* Na2MoF6 (P42/mnm): r2SCAN+U (remark: the magnetic order is undecided) total spin moment 2.00 μB/formula unit
* CsZr2V3O12 (R-3c): DFT-PBEsol total spin moment 0.00 μB/formula unit
* Sr2Cu2O5 (Pna21): r2SCAN+U+rVV10 total spin moment 0.00 μB/formula unit
* U2NiCdSn2 (P-6m2): AM05 (remark: another spin order may be lower) total spin moment 4.33 μB/formula unit
* CsPrMgS3 (Cmcm): r2SCAN+rVV10 (remark: 4f moments left out) total spin moment 0.00 μB/formula unit
* Fe2Ni4GeSi (P4/mmm): DFT (LDA) (remark: another spin order may be lower) total spin moment 5.09 μB/formula unit
* BeIn2Se4 (I-42m): r2SCAN+rVV10 total spin moment 0.00 μB/formula unit
* CrOsO4 (P-421m): r2SCAN+U total spin moment 0.00 μB/formula unit
* Li15Sb2As3 (P63/mmc): r2SCANh total spin moment 0.00 μB/formula unit
* CoMn5S4 (Pm): DFT-r2SCAN total spin moment 0.00 μB/formula unit
* Li2IrSn (F-43m): DFT-r2SCAN total spin moment 0.00 μB/formula unit
* FeCoAl (P63/mmc): LDA (VWN) (remark: another spin order may be lower) total spin moment 2.92 μB/formula unit